| formula | symmetry | functional | result |
|---|---|---|---|
| O8 Tl1 V2 W1 | C2/m | r2SCAN+U | energy above hull (E_hull) 53 meV per atom; DOS at E_F 0.08 per eV per atom; Sommerfeld parameter γ from the bare DOS at E_F 2.2 mJ/(mol K²); ρ_calc 5.05 g/cm3; density of states at the Fermi level with spin-orbit coupling 0.08 per eV per atom |
| Ta1 Te6 V2 | C2/m | r2SCAN+rVV10 | energy above hull (E_hull) 59 meV per atom; E_coh 4.14 eV/atom; DOS at E_F 0.37 per eV per atom; Sommerfeld parameter γ from the bare DOS at E_F 7.92 mJ/(mol K²); ρ_calc 7.36 g/cm3; formation energy with SOC -0.447 eV/atom |
| Ba1 Ir2 Sr3 | C2/m | r2SCAN+rVV10 | energy above hull (E_hull) 36 meV per atom; E_coh 4.06 eV/atom; DOS at E_F 0.66 per eV per atom; Sommerfeld parameter γ from the bare DOS at E_F 9.36 mJ/(mol K²); ρ_calc 5.67 g/cm3; formation energy with SOC -0.182 eV/atom |
| Ca3 Pt7 Zn2 | R-3m | r2SCAN | energy above hull (E_hull) 16 meV per atom; E_coh 4.99 eV/atom; DOS at E_F 0.51 per eV per atom; Sommerfeld parameter γ from the bare DOS at E_F 14.5 mJ/(mol K²); ρ_calc 12.33 g/cm3; formation energy with SOC -0.882 eV/atom |